DFT results

- CaC2-type lutetium dicarbide [I4/mmm]: HSE06+D3 cell volume V 74.58 Å³, number of atoms in the cell 6
- HfZr2WN4 [P2/m]: DFT (r2SCAN) volume of the unit cell (Z = 1) 91.11 Å³, volume per atom 11.39 Å³
- Hf2NbN3 [P-3m1]: PET-OMAD-S (machine-learned potential) cell volume (6 atoms) 66.57 Å³
- PbTaSbO6 [F-43m]: MACE-MPA-0+D3(BJ) (machine-learned potential) conventional cell volume (Z = 4) 501.6 Å³
- PbLa2Ti4O12 [Amm2]: hybrid DFT (HSE06) unit-cell volume 470.4 Å³, number of atoms in the cell 38
- CrCo5 [Pm]: SevenNet-0 (machine-learned potential) volume of the conventional unit cell (Z = 1) 63.59 Å³
- Ca2SiTe4 [I-42m]: PET-MAD-S 1.6+D3(BJ) (machine-learned potential) volume of the conventional unit cell 557.2 Å³, number of formula units Z 2, volume per atom 39.80 Å³
- CsWO2F3 [Ima2]: DFT (r2SCAN) unit cell volume (Z = 4) 509.6 Å³
- hexagonal hafnium diboride: DFT (r2SCAN) unit cell volume (Z = 1) 29.64 Å³, volume per atom 9.880 Å³
- PbCuOsO5 [C2/c]: r2SCAN+U volume of the conventional unit cell (Z = 4) 434.2 Å³
- Cs2PdCl2F2 [Cmmm]: r2SCAN+rVV10 cell volume V (14 atoms) 379.8 Å³
- calcium zirconate [Cmcm]: r2SCAN+D3(BJ) unit cell volume 250.0 Å³, number of formula units Z 4
- platinum monoboride [P-6m2]: r2SCAN+rVV10 volume of the conventional unit cell 23.12 Å³, number of atoms in the cell 2
- BaMg2Ge2 [I4/mmm]: DFT (r2SCAN) unit cell volume 247.4 Å³, number of formula units Z 2
- FePt2Mn [Cmmm]: hybrid DFT (HSE06) volume of the unit cell 119.5 Å³, number of atoms in the cell 8
- KGaSnSe4 [I222]: optB86b-vdW conventional cell volume (14 atoms) 427.4 Å³
- PbCdSe2 [P3m1]: PET-OMAD-S (machine-learned potential) unit cell volume 131.4 Å³, number of atoms in the cell 4
- Hf2Ni2GeSi [Pmn21]: DFT (LDA) volume of the conventional unit cell 170.7 Å³, number of formula units Z 2
- KAgReBr5Cl [P1]: hybrid DFT (HSE06) conventional cell volume 304.5 Å³, number of formula units Z 1
- K2RhF8 [C2/m]: DFT (r2SCAN) cell volume V (22 atoms) 390.3 Å³, volume per atom 17.74 Å³
- Sr2PdTl [Fm-3m]: DFT-PBE unit cell volume 484.6 Å³, number of formula units Z 4
- C15H9NO2 [P-1]: r2SCAN+rVV10 unit cell volume 507.6 Å³, number of formula units Z 2, volume per atom 9.400 Å³
- Ag5In [P-6m2]: DFT (LDA) cell volume 102.7 Å³, number of atoms in the cell 6, volume per atom 17.11 Å³
- Ga5Sb2AsS3 [Pmm2]: PET-OMAD-S (machine-learned potential) cell volume V 280.6 Å³, number of formula units Z 1, volume per atom 25.51 Å³
- Cs3SiH3I2 [P3m1]: DFT (r2SCAN) conventional cell volume (Z = 1) 298.3 Å³, volume per atom 33.14 Å³
- ZrCo4P2 [P42/mnm]: DFT (r2SCAN) cell volume V 167.7 Å³, number of formula units Z 2
- KBiTi2O6 [Pmm2]: DFT-PBEsol unit cell volume (10 atoms) 125.6 Å³
- KFe2AsO5 [R3]: DFT (r2SCAN) unit-cell volume (hexagonal axes) 768.4 Å³, number of atoms in the cell 54
- CuAl5 [P-3m1]: hybrid DFT (HSE06) unit cell volume 92.72 Å³, number of atoms in the cell 6
- RbKAuAs [Pmmn]: r2SCAN+rVV10 unit-cell volume (Z = 4) 484.3 Å³, volume per atom 30.27 Å³
- orthorhombic SrCuO2: DFT-PBE conventional cell volume (16 atoms) 241.0 Å³, volume per atom 15.06 Å³
- silicon carbide [Imm2]: vdW-DF-cx unit cell volume 92.36 Å³, number of formula units Z 4